DFT results

orthorhombic perovskite YGaO3
functional: r²SCAN
orientationally averaged static dielectric constant ε(0): 18.3
average polar optical phonon (POP) energy: 74 meV
average phonon energy: 43 meV